Simulation summary

| Crystal | Symmetry | Method | Result |
|---|---|---|---|
| CaZn11Ge | C2/m | r2SCAN | cell volume V (Z = 2) 410.5 Å³ |
| strontium zirconium trioxide (SrZrO$_{3}$) | P4mm, no. 99 | PBE | cell volume V (Z = 1) 72.64 Å³; volume per atom 14.53 Å³ |